Simulation summary

Q: What does r2SCAN meta-GGA give for LiYbCu2P2 [P-3m1]?
A: The shear modulus of elasticity is 58.4 GPa, the Young modulus is 145 GPa, the lateral contraction ratio ν is 0.24, the ρ is 6.92 g/cc, the bulk modulus is 89.0 GPa and the universal anisotropy is 1.1.

Q: What does r2SCAN with HSE06 band edges give for Tm on Ca's site in Ca5Si2N6 [C2/m] (site 4i at 0.09 0 0.71, in the growth that favours it most) (remark: further charges may be stable)?
A: The defect formation energy with E_F halfway between the VBM and CBM is 0.36 eV.

Task: estimate the r2SCAN with HSE06 band edges result for Sn on Zn's site in Zn2SnSiAs4 [I-4] (site 2a at 0 0 0).
Answer: 300 K emission peak width (FWHM) for capture of a VBM hole by the +1 charge state 0.24 eV

Task: estimate the r2SCAN meta-GGA result for ThFe [I4₁/amd, #141].
Answer: magnetization M 0.00 μ_B/atom